First-principles data

r²SCAN run on Mg-Zn-Ga compound MgZn4Ga4 (space group I4/mmm, #139) finished: principal component of the electric field gradient at the magnesium site = 0.13 ×10²¹ V/m², quadrupole asymmetry parameter for magnesium = 0.00, magnitude of the Mg quadrupole coupling constant = 0.648 MHz, highest-frequency Mg NQR line = 0.194 MHz, principal component of the electric field gradient at the zinc site = -0.87 ×10²¹ V/m², quadrupole asymmetry parameter for zinc = 0.29
r²SCAN run on La-Pd-Pt compound La2PdPt (space group P21/m, #11) finished: principal component of the electric field gradient at the palladium site = 5.53 ×10²¹ V/m², quadrupole asymmetry parameter for palladium = 0.52, magnitude of the Pd quadrupole coupling constant = 88.2 MHz, highest-frequency Pd NQR line = 25.3 MHz